r²SCAN run on Sc2Si3Ge [R-3m], on the lattice of Sc2Al3Ge (remark: doubtful) finished: density of states within about 0.2 eV of the Fermi energy = 0.870 states/eV per atom
MACE-MPA-0 (machine-learned potential) run on tetragonal Lu2PdAg [P4/mmm, No. 123] (remark: without LO-TO splitting) finished: maximum zone-center phonon frequency (no LO-TO splitting) = 93 1/cm
r2SCAN with HSE06 band edges run on orthorhombic Ba2PdO3 [Immm, No. 71], missing oxygen atom, Wyckoff 2d, x = 0.5, y = 0, z = 0.5, most favourable chemical potentials for this defect (remark: further charges may be stable; The perfect crystal gains by a distortion that a defect or a carrier set off in another calculation, so it is probably unstable at 0 K, and these numbers are for the undistorted form) finished: formation energy in the 0 charge state with the Fermi level at the valence band maximum = 0.69 eV
HSE run on stannite-type CuZn2GaSe4, missing copper atom finished: (0/−1) acceptor level above the valence band = 0.06 eV, (0/−1) acceptor level below the conduction band = 1.74 eV
r²SCAN run on monoclinic La4RhPtAu2 [P2/m, No. 10] finished: unscreened Drude ħω_p = 3.79 eV, lowest unscreened intraband plasma energy over electric-field directions = 3.54 eV, energy of the lowest plasmon mode = 11.11 eV, −Re(ε)/Im(ε) at a wavelength of 633 nm = 1.2, percentage of solar radiation absorbed by an opaque slab = 40 %, luminous transmittance T_lum for a 10 nm thin film = 43 %
r2SCAN+rVV10 run on film of rhombohedral KNdS2(10-14) on hexagonal BeO(10-10) finished: work per unit area to separate the interface into two free surfaces = 1.13 J m-2, minimum interfacial distance = 2.32 Å, interface dipole (ID) = -0.794 eV
HSE06+SOC run on tetragonal AgCu2PS4 [I-42m, No. 121], conduction electrons finished: largest ratio of power factor to scattering time at room temperature = 9.1 ×10¹⁰ W/(m K² s), largest ratio of power factor to scattering time at 600 K = 30 ×10¹⁰ W/(m K² s), largest ratio of power factor to scattering time at 900 K = 50 ×10¹⁰ W/(m K² s)
r²SCAN run on monoclinic Ba2Mg2Pd [C2/c, No. 15] finished: reflectance at 450 nm = 48 %, reflectance at 550 nm = 55 %, reflectance at 633 nm = 58 %, reflectance at 650 nm = 58 %